With DFT (r2SCAN), we obtain for Y₄Zr₃O₁₂ in P1 a Debye mean of the sound speeds of 4.24 km/s, a highest sound speed in any direction of 7.55 km/s, a lowest sound speed in any direction of 3.18 km/s, an acoustic impedance of a polycrystal of 39.3 MRayl and a least lattice thermal conductivity at 300 K by Cahill's model of 1.20 W/(m K).
Calculations on RbBa₂TaO₅ in Immm with DFT (r2SCAN) yield an electron density of states mass of 2.5 m_e, an effective density of conduction states at 300 K of 1e+20 per cm³, a distance to the next conduction band of 0.42 eV, a hole mass of 5.7 m_e, a hole density of states mass of 13 m_e and an effective density of valence states at 300 K of 1.1e+21 per cm³.
With r2SCAN+rVV10, we obtain for Al₂PuCl₈ in C2/c a hole mass (at 3° from c) of 31 m_e.
Calculations on SrCaAg4S4 in C2/m with PET-OMAD-S+D3(BJ) (machine-learned potential) (remark: without LO-TO splitting) yield a top optical phonon of 290 cm⁻¹.
With hybrid DFT (HSE06), we obtain for Ba₃CeNp₂O₉ in P3̄m1 a calculated band gap of 2.31 eV.
With DFT (r2SCAN), we obtain for Li2SeO4·H2O in P21 a rms displacement at 298 K (Li, a) of 0.136 Å, a rms displacement at 298 K (Li, b) of 0.131 Å, a rms displacement at 298 K (Li, c) of 0.128 Å, a rms displacement at 298 K (H, a) of 0.199 Å, a rms displacement at 298 K (H, b) of 0.258 Å and a rms displacement at 298 K (H, c) of 0.228 Å.
With DFT (r2SCAN), we obtain for RhIrPd in Pmmn a unscreened plasma energy of free electrons of 6.62 eV, a least unscreened plasma energy over polarisations of 5.85 eV, a plasmonic quality −ε1/ε2 at 633 nm of 1.1, a sunlight absorbed by an opaque piece of 18 %, a daylight through a 10 nm film of 12 % and a width of hyperbolic range of 0.00 eV.
With r2SCAN+rVV10, we obtain for Sr₉Cd₄Bi₈Te in Pbam a density of 6.66 g/cm³, an energy above competing phases of 19 meV/atom and a cohesive energy of 3.05 eV/atom.
Calculations on C₁₈H₂₄N₂O₄ in P1̄ (at p = 1 GPa) with rVV10 (remark: doubtful: the cell isn't fully relaxed) yield a mean electron mass of 1.05 electron masses.
With hybrid DFT (HSE06), we obtain for SrAcVO₄ in I4mm a sizes of the largest moments within atomic spheres (V) of 1.46 μB.
With r2SCAN+U, we obtain for K₂Fe(CO₃)(PO₄) in P2₁/m an energy above hull of 18 meV/atom and a density of 2.69 g/cm³.
With hybrid DFT (HSE06), we obtain for AuTaCl₆ in R3̄ a calculated smallest direct gap of 2.222 eV.
Calculations on SrRh₄As₃ in P4/mmm with DFT (r2SCAN) yield a resistivity times mean free path along worst axis of 29.4 ×10⁻¹⁶ Ω m².
Calculations on PbLa2S4 in I-42d with r2SCAN+rVV10 yield a hole mass in the lightest direction of 1.01 mₑ, a hole mass in the heaviest direction of 10.73 mₑ, a density-of-states mass of the holes of 4.38 mₑ, a holes' distance to the next band at their edge of 0.06 eV, a holes' least distance to the next band, among the states near their edge of 0.00 eV and a distance from the holes' edge to the other spin's of 0.00 eV.
Calculations on fcc argon (at p = 1.5 GPa) with rVV10 yield a calculated smallest direct gap of 8.579 eV. When Ar (solid, Fm-3m) at ambient pressure is measured, the band gap is 14.3 eV (solid, not at room temperature).
Calculations on Pd₃RhSe₄ in P2/m (double counting: fixed, bands: pbesol, kelvin: 600) with PBEsol+DMFT at 600 K with a fixed double counting, paramagnetic yield a paramagnet's gap by DMFT of 0.0 eV, a mass enhancement by DMFT of 1.26, an electronic heat capacity coefficient γ by DMFT, per formula unit of 9.8 mJ/(mol K²), a paramagnet's largest lasting local moment along one axis by DMFT of 0.23 μB and a largest instantaneous local moment along one axis by DMFT of 1.25 μB.